Q: What does r2SCAN+U+rVV10 shifted to the HSE06 gap give for FeH₂Br₅ in P2₁/m, monoclinic?
A: The calculated absorption threshold measured from the band-gap energy is 0.07 eV, the lowest photon energy with direct absorption coefficient α_dir ≥ 10 μm⁻¹ is 2.90 eV, the direct absorption coefficient at 589 nm is 0.00 per μm and the ideal solar conversion efficiency of a 0.5 micron thick PV cell without phonon-assisted absorption is 10.0 %.

Task: estimate the r2SCAN+rVV10 shifted to the HSE06 gap result for Cu₂AuF₈ in C2/m, monoclinic.
Answer: calculated absorption threshold measured from the band-gap energy 0.10 eV, lowest photon energy with direct absorption coefficient α_dir ≥ 10 μm⁻¹ 0.71 eV, direct absorption coefficient at 589 nm 14 per μm and ideal solar conversion efficiency of a 0.5 micron thick PV cell without phonon-assisted absorption 17.3 %

Q: What does r2SCAN+U shifted to the HSE06 gap give for Co₂P₅O₁₆ in P2/c, monoclinic?
A: The calculated absorption threshold measured from the band-gap energy is 0.12 eV, the lowest photon energy with direct absorption coefficient α_dir ≥ 10 μm⁻¹ is 1.44 eV and the ideal solar conversion efficiency of a 0.5 micron thick PV cell without phonon-assisted absorption is 29.3 %.

Q: What does r2SCAN+rVV10 shifted to the HSE06 gap give for MgBeSn₂As₄ in I4̄, tetragonal?
A: The calculated absorption threshold measured from the band-gap energy is 0.09 eV, the lowest photon energy with direct absorption coefficient α_dir ≥ 10 μm⁻¹ is 2.20 eV, the direct absorption coefficient at 589 nm is 7.9 per μm and the ideal solar conversion efficiency of a 0.5 micron thick PV cell without phonon-assisted absorption is 30.4 %.

Task: estimate the r2SCAN shifted to the HSE06 gap result for BaAg₄Se₃ in Cmcm, orthorhombic.
Answer: calculated absorption threshold measured from the band-gap energy 0.07 eV, lowest photon energy with direct absorption coefficient α_dir ≥ 10 μm⁻¹ 2.19 eV, direct absorption coefficient at 589 nm 8.6 per μm and ideal solar conversion efficiency of a 0.5 micron thick PV cell without phonon-assisted absorption 24.1 %

Task: estimate the r2SCAN+rVV10 shifted to the HSE06 gap result for Rb₂CaYbSb₂ in P4̄m2, tetragonal.
Answer: calculated absorption threshold measured from the band-gap energy 0.08 eV, lowest photon energy with direct absorption coefficient α_dir ≥ 10 μm⁻¹ 2.49 eV, direct absorption coefficient at 589 nm 6.1 per μm and ideal solar conversion efficiency of a 0.5 micron thick PV cell without phonon-assisted absorption 22.3 %

Q: What does r2SCAN shifted to the HSE06 gap give for MgCrVS₄ in Imma, orthorhombic?
A: The calculated absorption threshold measured from the band-gap energy is 0.00 eV, the lowest photon energy with direct absorption coefficient α_dir ≥ 10 μm⁻¹ is 1.77 eV, the direct absorption coefficient at 589 nm is 21 per μm and the ideal solar conversion efficiency of a 0.5 micron thick PV cell without phonon-assisted absorption is 28.2 %.

Task: estimate the r2SCAN shifted to the HSE06 gap result for ZnAlCrS₄ in Imma, orthorhombic.
Answer: calculated absorption threshold measured from the band-gap energy 0.28 eV, lowest photon energy with direct absorption coefficient α_dir ≥ 10 μm⁻¹ 3.26 eV, direct absorption coefficient at 589 nm 0.00 per μm and ideal solar conversion efficiency of a 0.5 micron thick PV cell without phonon-assisted absorption 5.9 %

Task: estimate the r2SCAN shifted to the HSE06 gap result for Ca3PuHf2N6 in C2/m.
Answer: calculated absorption threshold measured from the band-gap energy 0.04 eV, lowest photon energy with direct absorption coefficient α_dir ≥ 10 μm⁻¹ 1.93 eV, direct absorption coefficient at 589 nm 14 per μm and ideal solar conversion efficiency of a 0.5 micron thick PV cell without phonon-assisted absorption 31.7 %

Task: estimate the r2SCAN+U+rVV10 shifted to the HSE06 gap result for Rb₄MnBr₇ in C2/m, monoclinic.
Answer: calculated absorption threshold measured from the band-gap energy 0.04 eV, lowest photon energy with direct absorption coefficient α_dir ≥ 10 μm⁻¹ 1.55 eV, direct absorption coefficient at 589 nm 2.7 per μm and ideal solar conversion efficiency of a 0.5 micron thick PV cell without phonon-assisted absorption 30.2 %

Task: estimate the r2SCAN+rVV10 shifted to the HSE06 gap result for Tl₂CuPSe₄ in I4̄, tetragonal.
Answer: calculated absorption threshold measured from the band-gap energy 0.23 eV, lowest photon energy with direct absorption coefficient α_dir ≥ 10 μm⁻¹ 2.21 eV, direct absorption coefficient at 589 nm 6.0 per μm and ideal solar conversion efficiency of a 0.5 micron thick PV cell without phonon-assisted absorption 23.5 %

Q: What does r2SCAN shifted to the HSE06 gap give for Cu2MgTiSe4 in I-42m?
A: The calculated absorption threshold measured from the band-gap energy is 0.10 eV, the lowest photon energy with direct absorption coefficient α_dir ≥ 10 μm⁻¹ is 2.26 eV, the direct absorption coefficient at 589 nm is 4.2 per μm and the ideal solar conversion efficiency of a 0.5 micron thick PV cell without phonon-assisted absorption is 24.6 %.